First-principles data

When Bi₂CaMg₄Sn (P6₃/mmc) is calculated with strained cells' levels (r²SCAN, without spin-orbit coupling), the electrons' deformation potential is 2.6 eV.
We ran r2SCAN meta-GGA on Ge₄Pd₄Y₃ (Immm) and found that its mean Bader charge (Y) is 1.72 e, its mean Bader charge (Pd) is -0.70 e and its mean Bader charge (Ge) is -0.59 e.